{"compound": "Na3Cs3H4F2", "space_group": "Amm2, no. 38", "method": "DFT-r2SCAN", "mean separation ⟨d⟩ between sodium and its 6 closest neighbors [Å]": 2.764}